First-principles data

1. Sb₄SeTe₂ in R3̄m, #166, temperature: 300, doping: 20: a constant relaxation time in LDA with spin-orbit coupling thermopower at room temperature for electron doping of 10²⁰ cm⁻³ within the constant scattering time approximation -108 μV K⁻¹, S (p-type, 10²⁰ cm⁻³, 300 K, constant τ) 79 μV K⁻¹